CsCrP2OS6 [C2] by r2SCAN+rVV10 -> site moments (Cr) 2.74 μB
Sr3TaO6 [C2/m] by r2SCAN -> computed band gap with spin-orbit coupling 0.00 eV
TiZnGaAl [Pmmm] by r2SCAN -> volume 14.9 Å³/atom
hexagonal La(0001)/hexagonal MoTe2(0001) interface by r2SCAN+rVV10 -> shortest distance across 3.23 Å, interface dipole -0.83 eV
CsB3S5 [P1], [100] axis strained uniaxially by +3% by DD-r2SCANH -> computed smallest direct gap 4.607 eV
Ti2VSbN [Cmcm] by r2SCAN -> volume 14.6 Å³/atom
Hf2Rh5Sn [Pbam] by r2SCAN -> states at the Fermi level per eV per atom of its element (Hf 5d) 0.13, states at the Fermi level per eV per atom of its element (Rh 4d) 0.57, states at the Fermi level per eV per atom of its element (Sn 5s) 0.014, states at the Fermi level per eV per atom of its element (Sn 5p) 0.12
C7H5BrClNO2 [P1] by r2SCAN+rVV10 -> mean electron effective mass 5.30 m_e
BaSrCuZn [R3m] by r2SCAN+rVV10 -> field gradient Vzz (Ba) -5.09 ×10²¹ V/m², field gradient's asymmetry (Ba) 0.00, quadrupole coupling size (Ba) 29.1 MHz, highest NQR line (Ba) 14.5 MHz, field gradient Vzz (Sr) -0.12 ×10²¹ V/m², field gradient's asymmetry (Sr) 0.00
CaMn2As2 [P-3m1] by r2SCAN -> percent change of axes for 1 percent of volume (a) 0.32, percent change of axes for 1 percent of volume (c) 0.37
Ni4Al [I4/m] by r2SCAN -> shear modulus 86.1 GPa, Young's modulus 226 GPa, Poisson ratio 0.31, density 7.96 g/cm³, hydrostatic bulk modulus 201 GPa, universal anisotropy index 1.4
YScGe [P-62m] by r2SCAN -> Curie temperature 913 K, mean field temperature 1340 K, Curie Weiss temperature 1330 K, magnon bandwidth 1160 meV
InAs0.4375P0.5625/In0.625Ga0.375As0.1875P0.8125 on InP(001) by HSE06 + spin-orbit coupling -> electron barrier from the first layer into the second 0.220 eV, hole barrier from the first layer into the second 0.075 eV, computed first layer's gap 0.896 eV, computed second layer's gap 1.192 eV
LaCr2C2 [Fddd] by r2SCAN -> states at the Fermi level per eV per atom of its element (La 5d) 0.30, states at the Fermi level per eV per atom of its element (La 4f) 0.062, states at the Fermi level per eV per atom of its element (Cr 3d) 0.70, states at the Fermi level per eV per atom of its element (C 2p) 0.10
Mo(110) on Mo2N(101) (anti-anatase structure) by r2SCAN+rVV10 -> work of separation 4.67 J/m², work of adhesion (at most twice the metal's surface energy) 4.67 J/m², contact angle 67 degrees, spacing 1.44 Å
Sn2TeO5 [P-421c] by SevenNet-0 (machine-learned potential) -> bulk modulus 14 GPa
Ta2MoTe6 [C2/m] by r2SCAN+rVV10 -> field gradient Vzz (Ta) -16.9 ×10²¹ V/m², field gradient's asymmetry (Ta) 0.47, quadrupole coupling size (Ta) 1292 MHz, highest NQR line (Ta) 271 MHz, field gradient Vzz (Mo) -9.93 ×10²¹ V/m², field gradient's asymmetry (Mo) 0.52
t-HfO2, point defect C_{i} by r2SCAN with HSE06 band edges -> transition level above valence band (+1/0) 4.02 eV
VAsO4 [P21/c], temp. 300 K by r2SCAN -> lattice thermal conductivity 1.6 W/(m K), isotopically pure lattice thermal conductivity 1.6 W/(m K), lattice thermal conductivity in 100 nm grains 1.5 W/(m K), lattice thermal diffusivity 0.61 mm²/s, isochoric heat capacity 2.57 MJ/(m³ K), heat capacity weighted anharmonic linewidth percent of frequency 6.3
Sr2BeO3 [Cmce] by r2SCAN -> energy above hull 15 meV/atom, cohesive energy 5.62 eV/atom, density 4.85 g/cm³
ordered InP0.5As0.5 [P3m1], under biaxial strain of +1.2% in the (0001) plane by GFN1-xTB (tight binding) (remark: without LO-TO splitting) -> highest zone-center phonon frequency 337 cm-1
ScPt2Au [I-4m2] by r2SCAN -> nearest neighbours (Pt–Au) 2.81 Å, nearest neighbours (Sc–Pt) 2.81 Å
Ti6CuTe2 [P-62m] by PBEsol -> formation energy -0.41 eV/atom
BaSc2S4 [Pnma], temp. 300 K by r2SCAN -> frequency below which heat is carried in 100 nm grains (50%) 73 cm-1, frequency below which heat is carried in 100 nm grains (90%) 199 cm-1